At the harmonic phonons in HSE06 (with PBEsol+U's Born charges) level, ZnV3O7 (space group Pnma) shows a vibrational contribution to the entropy at T = 298 K at the HSE06 level of 197 J/(mol K), a HSE06 harmonic constant-volume heat capacity CV at 298 K of 198 J/(mol K), a HSE06 ratio of the top to the bottom of the first phonon gap (1 if gapless) of 1.28, a maximum HSE06 phonon frequency at Γ (no NAC) of 1089 1/cm, a wavenumber of the largest imaginary mode at the HSE06 level (written as negative, 0 if absent) of 0 1/cm and a HSE06 frequency of the softest zone-centre optic mode (negative when imaginary) of 45 1/cm.

According to DFT-r2SCAN, NaPr2(SO4)2F3 (space group C2/c) has a heat capacity Cv at 50 K of 56 J/(mol K), a heat capacity Cv at 100 K of 142 J/(mol K), a heat capacity Cv at 200 K of 237 J/(mol K), a heat capacity Cv at 298 K of 285 J/(mol K), a heat capacity Cv at 600 K of 354 J/(mol K) and a heat capacity Cv at 1000 K of 381 J/(mol K).

According to DFT-r2SCAN, VSbO5 (space group C2/c) has a heat capacity Cv at 50 K of 18.9 J/(mol K), a heat capacity Cv at 100 K of 51.1 J/(mol K), a heat capacity Cv at 200 K of 98.0 J/(mol K), a heat capacity Cv at 298 K of 124.6 J/(mol K), a heat capacity Cv at 600 K of 156.8 J/(mol K) and a heat capacity Cv at 1000 K of 167.3 J/(mol K).

At the DFT-r2SCAN level, NiAsSe (space group #29) shows an energy above the convex hull of 0.0 meV atom⁻¹, an atomization energy per atom of 3.66 eV atom⁻¹, a DOS at the Fermi level of 0.54 per eV per atom, an unenhanced Sommerfeld coefficient γ of 3.84 mJ/(mol K²) and a theoretical density of 7.08 g/cc. Experimentally, NiAsSe (jolliffeite, Pa-3) has a density of 7.1 g/cm³.